Simulation summary

monoclinic KHCl$_2$ (P2$_1$/m)
functional: vdW-DF-cx
ΔE$_f$: -1.45 eV atom⁻¹

monoclinic Rb$_3$H$_3$P$_2$O$_8$ (C2/m)
functional: r2SCAN meta-GGA
principal EFG component V$_{zz}$ at the P site: -3.10 ×10²¹ V/m²
P quadrupolar asymmetry parameter η$_Q$: 0.23

tetragonal neodymium chromate(V) (I4$_1$/amd)
functional: r2SCAN+U
minimum Cr–O interatomic distance: 1.70 Å
minimum Nd–O interatomic distance: 2.42 Å

orthorhombic Sc$_2$ZrPd$_4$Si$_4$ (Immm)
functional: r2SCAN meta-GGA
G: 82.7 GPa
Young's modulus of elasticity: 211 GPa
Poisson's ratio: 0.27
volumetric mass density: 6.76 g/cm³
bulk modulus B: 156 GPa
Ranganathan–Ostoja-Starzewski anisotropy index: 0.05

CoMn2TiO6 (R3)
functional: r2SCAN+U
second-order elastic constant C$_{15}$: 2.7 GPa

tetragonal RhIrPt (P4/nmm)
functional: r2SCAN meta-GGA
absorption cross section per unit volume of a small sphere in water from 400 to 700 nm: 7.6 μm²/μm³
absorption cross section per unit volume of a small sphere in water from 700 to 1350 nm: 1.5 μm²/μm³

orthorhombic Sc$_6$PdIn$_5$ (Cmmm)
functional: r2SCAN meta-GGA
incompressibility: 78 GPa

orthorhombic YAu$_4$Al$_2$ (Pnma)
functional: r2SCAN meta-GGA
mean atoms-in-molecules (AIM) basin volume for Y: 14.8 Å3
mean atoms-in-molecules (AIM) basin volume for Au: 25.6 Å3
mean atoms-in-molecules (AIM) basin volume for Al: 7.2 Å3

orthorhombic YNiIr$_2$B$_2$ (Cmmm)
functional: r2SCAN meta-GGA
mean atoms-in-molecules (AIM) basin volume for Y: 13.2 Å3
mean atoms-in-molecules (AIM) basin volume for Ni: 11.1 Å3
mean atoms-in-molecules (AIM) basin volume for Ir: 17.7 Å3
mean atoms-in-molecules (AIM) basin volume for B: 7.8 Å3

Sc2NiP (Amm2)
functional: r2SCAN meta-GGA
real permittivity ε′ at 633 nm: 5.1
Im(ε) at 633 nm: 20

monoclinic Zr$_2$TiN$_2$ (C2/m)
functional: r2SCAN meta-GGA
second-order elastic constant C$_{44}$: 106 GPa
second-order elastic constant C$_{55}$: 132 GPa
second-order elastic constant C$_{66}$: 110 GPa
second-order elastic constant C$_{15}$: 5.6 GPa
second-order elastic constant C$_{25}$: 12.5 GPa
second-order elastic constant C$_{35}$: -12.1 GPa

calcite-type vanadium(III) borate, paired B-on-V and V-on-B antisites, charge: 0
functional: r2SCAN+U
remark: ends as another defect, in which an exchanged atom lies far from the site that it was given
formation energy of a close antisite pair: 3.24 eV